{"formula": "LaRh2SbP", "sg": "P4/nmm", "xc": "r2SCAN", "unit cell volume (10 atoms) [Å³]": 194.1}
{"formula": "As", "sg": "Pm3̄m", "xc": "PBE", "conventional cell volume [Å³]": 20.50, "number of atoms in the cell": 1, "volume per atom [Å³]": 20.50}